Simulation summary

compound  space group  case  method  remark  result
tetragonal Ba₂Ca₂BiPO  I4mm  -  r²SCAN+rVV10  -  rms displacement at 298 K (P, c) 0.101 Å; rms displacement at 298 K (P, perpendicular to c) 0.100 Å; rms displacement at 298 K (O, c) 0.117 Å; rms displacement at 298 K (O, perpendicular to c) 0.087 Å
Pd5AuCd2  I4/mmm  -  PBEsol  -  energy of formation -0.3 eV per atom
rhombohedral MnCr₂SnO₆  R3  -  PBEsol+DMFT  -  largest lasting moment of a d shell in the paramagnet 4.828 μB; largest instantaneous moment of a d shell 4.844 μB
Pnnm PtO2(100) on P-4m2 AlInP2(112) [zincblende (110)]  -  -  r²SCAN+rVV10 with HSE06 band edges  -  valence offset (film less substrate) -0.33 eV; conduction offset (film less substrate) -0.40 eV
tetragonal Mg₅Zn₄Al₄  I4/m  (101) slab, slab thickness = 11.3 Å  HSE06  doubtful: it includes the strain energy of another functional's geometry  surface energy 0.8 J/m²
Y2WO6  P212121  gap: HSE06, wavelength: 193, period: 100, width: 30, height: 150  Meep, on r²SCAN with the gap of HSE06  -  wire-grid extinction ratio at 193 nm 38.6 dB; wire-grid transmittance at 193 nm 25 %
LuNi4Au  F-43m  -  r²SCAN+rVV10  -  energy of formation -0.4 eV per atom
non-crystalline Si₄₂S₅₈  -  -  r²SCAN+rVV10  a learned potential made the glass  density 1.79 g/cm³
orthorhombic ordered Sn₀.₅Ge₀.₅S  Pmn2₁  -  r²SCAN+rVV10 and r²SCAN  -  largest shear thickness coupling k2 3.7 %; largest clamped film e31f 0.35 C/m²; largest harvesting figure 0.62 GPa
triclinic CoV₃(PO₄)₆  P1  -  r²SCAN+U  -  electron density of states mass 12 m_e; effective density of conduction states at 300 K 1.1e+21 per cm³; distance to the next conduction band of its spin 0.00 eV; distance to the conduction bottom of the other spin 0.01 eV; hole mass 9.9 m_e; hole density of states mass 9.1 m_e
monoclinic RbVBr₆  C2/m  -  HSE06  -  energy of formation -1.0 eV per atom
tetragonal Ba₂Zn₄In₃Sn  P-4m2  -  r2SCAN  metallic, and in good metals electrons carry most of the heat  bulk over shear modulus 2.17; longitudinal sound speed 3.40 km/s; transverse sound speed 1.82 km/s; mean sound speed 2.03 km/s; Debye temperature 205 K; minimum lattice thermal conductivity 0.45 W/(m K)
tetragonal Zr₂TiAu  P4/mmm  at the lattice parameters of Zr₂TiCu  PBEsol  -  resistivity times mean free path, ρλ (along c) 28.61 10⁻¹⁶ Ω m²
CaZnOS  P63mc  interstitial H  HSE06  -  transition level above valence band (+1/-1) 2.86 eV; transition level below conduction band (+1/-1) 1.18 eV
monoclinic Y₂In₃Si₂  C2/m  -  r2SCAN  -  unscreened plasma energy of free electrons 4.30 eV; least unscreened plasma energy over polarisations 3.81 eV; lowest plasmon 13.41 eV; plasmonic quality −ε1/ε2 at 633 nm 0.08; sunlight absorbed by an opaque piece 37 %; daylight through a 10 nm film 16 %
monoclinic Cs₂PbCd₂S₄  C2/m  -  r²SCAN+rVV10  -  energy above hull 8 meV/atom; cohesive energy 3.20 eV/atom; density 5.16 g/cm³; formation energy with spin-orbit coupling -0.988 eV/atom
Mg2ZrSnO6  R3  -  WC  doubtful  hole mass (harmonic mean over directions) 2.864 m_e
tetragonal Sr₂Rh₆As₅  I4/mmm  -  r2SCAN  -  electrons per atom (filled shells, Rh 4d) 8.3; band centre from the Fermi level (filled shells, Rh 4d) -3.10 eV; electrons per atom (filled shells, As 4s) 1.7; band centre from the Fermi level (filled shells, As 4s) -12.12 eV; electrons per atom (filled shells, As 4p) 3.7; band centre from the Fermi level (filled shells, As 4p) -4.51 eV
CaPdMn  Imma  -  PBEsol+DMFT  not the ground state  largest lasting moment of a d shell in the paramagnet 3.610 μB; largest instantaneous moment of a d shell 3.710 μB
β-Si₃N₄  -  arsenic dopant on a nitrogen site, Wyckoff position 6h (0.33, 0.3, 0.25)  HSE06  further charges may be stable  transition level above valence band (+2/0) 0.96 eV; transition level below conduction band (+2/0) 4.81 eV; transition level above valence band (0/-3) 5.16 eV; transition level below conduction band (0/-3) 0.60 eV; transition level above valence band (-3/-4) 5.29 eV; transition level below conduction band (-3/-4) 0.48 eV
tetragonal Li₂LaTa₂O₇  I4/mmm  (101) slab, outermost layer half a layer of La, subsurface O  r2SCAN  -  work function 2.6 eV
orthorhombic InSn₂I₅  Cmcm  -  HSE06  -  theoretical band gap 1.5 eV
monoclinic ScVO₄  P2/c  -  r2SCAN  -  energy of formation -3.1 eV per atom
CaCN2  Pnma  -  r2SCAN  -  bulk over shear modulus 2.41; longitudinal sound speed 6.54 km/s; transverse sound speed 3.38 km/s; mean sound speed 3.78 km/s; Debye temperature 467 K; minimum lattice thermal conductivity 1.3 W/(m K)